Calculated properties

We ran LDA on orthorhombic Al3As3GaInSb2 (C222) (remark: doubtful: it includes the strain energy of another functional's geometry) and found that its excess enthalpy over a mechanical mixture of I-4m2 Ga2Al3As3Sb2 and I-4m2 In2Al3As3Sb2 is -0.456 meV atom⁻¹.